Computed values

With r2SCAN, we obtain for BiTeO$_{4}$ in Cc, No. 9 a ρ of 7.90 g/cm³, a ΔE vs. competing phases of -17 meV per atom and a cohesion energy of 3.88 eV/atom. Calculations on AgPd$_{3}$B in Pm$\bar{3}$m, No. 221 with r2SCAN yield a bulk modulus K of 162 GPa.